orthorhombic CrMn2Te3 (space group Ibam) was studied in DFT-r2SCAN, where its cell volume equals 695.0 Å³, its number of formula units Z equals 4 and its volume per atom equals 28.96 Å³.
Within MEAM (force field), monoclinic MnNi (space group P2/m) is found to have a cell volume of 70.23 Å³ and a number of atoms in the cell of 6.
Within rSCAN, ZnAg3 (space group Pm-3m) is found to have a cell volume of 65.88 Å³, a number of formula units Z of 1 and a volume per atom of 16.47 Å³.
monoclinic WO3 (space group C2) was studied in DFT-r2SCAN, where its cell volume equals 1366 Å³ and its number of atoms in the cell equals 96.
trigonal WCrN2 (space group P-3m1) was studied in PET-OMat-S (machine-learned potential), where its cell volume equals 37.41 Å³ and its number of formula units Z equals 1.
Cu3(OH)2F4 (space group P21/c) was studied in r2SCAN+U+rVV10, where its cell volume (22 atoms) equals 215.8 Å³ and its volume per atom equals 9.810 Å³.
Within DFT-PBE, orthorhombic ordered Na0.5Li0.5C (space group Imm2) is found to have a cell volume (8 atoms) of 123.1 Å³ and a volume per atom of 15.38 Å³.
Within DFT-r2SCAN, B1 InN is found to have a cell volume of 100.9 Å³ and a number of formula units Z of 4.
Within DFT-HSE06, GaPO4 (space group I-4) is found to have a cell volume of 185.3 Å³, a number of atoms in the cell of 12 and a volume per atom of 15.44 Å³.
Within DFT-PBEsol, tetragonal Cr2ZrN3 (space group I4/mmm) (remark: not the ground state) is found to have a cell volume of 118.8 Å³, a number of formula units Z of 2 and a volume per atom of 9.896 Å³.
rhombohedral SnPb2Zn2S5 (space group R3m) was studied in PET-OMat-S+D3(BJ) (machine-learned potential), where its cell volume (hexagonal axes, Z = 3) equals 641.2 Å³.
orthorhombic ZnPtLa2 (space group Amm2) was studied in PET-OMAD-S (machine-learned potential) (remark: doubtful: it relaxed to a cell whose proportions differ from the given one's by over 8%), where its cell volume equals 200.0 Å³ and its number of formula units Z equals 2.
hexagonal MnSi (space group P63/mmc) was studied in MACE-MPA-0 (machine-learned potential), where its cell volume (Z = 2) equals 66.97 Å³ and its volume per atom equals 16.74 Å³.
Within MACE-MPA-0 (machine-learned potential), monoclinic ZnLi2Ge2O6 (space group P2) is found to have a cell volume (Z = 1) of 160.3 Å³ and a volume per atom of 14.58 Å³.
Within DFT-PBE, tetragonal Ga3Nb (space group I4/mmm) is found to have a cell volume of 128.7 Å³, a number of atoms in the cell of 8 and a volume per atom of 16.09 Å³.
wurtzite-derived ZnSiN2 was studied in BEEF-vdW, where its cell volume (16 atoms) equals 169.4 Å³.
Within DFT-r2SCAN, orthorhombic AlRbBr4 (space group Pnma) is found to have a cell volume of 877.0 Å³ and a number of atoms in the cell of 24.
Within r2SCAN+U, monoclinic Fe3Mg2O8 (space group C2/m) is found to have a cell volume of 272.0 Å³, a number of atoms in the cell of 26 and a volume per atom of 10.46 Å³.
Within DFT-r2SCAN, cubic BeHg3Te4 (space group P-43m) is found to have a cell volume of 254.2 Å³ and a number of atoms in the cell of 8.
Within DFT-r2SCAN, Cd2SnSiP4 (space group I-4) is found to have a cell volume of 373.1 Å³ and a number of atoms in the cell of 16.
rhombohedral Ge3Te4 (space group R-3m) was studied in r2SCAN+rVV10, where its cell volume (hexagonal axes) equals 572.2 Å³, its number of atoms in the cell equals 21 and its volume per atom equals 27.25 Å³.
Within r2SCAN+rVV10, monoclinic Sn2PaIn3Te6 (space group C2/m) is found to have a cell volume of 805.7 Å³ and a number of formula units Z of 2.
trigonal Ga2AlAg3Se6 (space group P31m) was studied in DFT-HSE06, where its cell volume equals 261.8 Å³, its number of formula units Z equals 1 and its volume per atom equals 21.82 Å³.
Within DFT-r2SCAN, tetragonal Al8Nb (space group I4/mmm) is found to have a cell volume (Z = 2) of 289.2 Å³ and a volume per atom of 16.07 Å³.
Within DFT-r2SCAN, orthorhombic Pt2W2NbTa3 (space group Pmm2) is found to have a cell volume of 134.2 Å³ and a number of formula units Z of 1.
chalcopyrite GaCuSe2 (space group I-42d) was studied in DFT (LDA), where its cell volume (Z = 4) equals 332.2 Å³ and its volume per atom equals 20.76 Å³.
monoclinic ZnMg3Hg2Be6Te12 (space group Cm) was studied in DFT-r2SCAN, where its cell volume (Z = 2) equals 1335 Å³ and its volume per atom equals 27.82 Å³.
LaCdInGaAl4 (space group P4mm) was studied in BEEF-vdW, where its cell volume equals 181.0 Å³, its number of atoms in the cell equals 8 and its volume per atom equals 22.62 Å³.
Within DFT-r2SCAN, Ca6PdIn3 (space group P21/m) is found to have a cell volume (20 atoms) of 577.0 Å³ and a volume per atom of 28.85 Å³.
monoclinic Nb2ScZnN5 (space group P2/m) was studied in r2SCAN+rVV10, where its cell volume equals 454.7 Å³ and its number of formula units Z equals 4.
monoclinic ordered SnS0.6Se0.4 (space group C2/m) was studied in r2SCAN+rVV10, where its cell volume (20 atoms) equals 501.9 Å³.
Within DFT-PBE, RuSi2 (space group Fm-3m) is found to have a cell volume (12 atoms) of 182.9 Å³.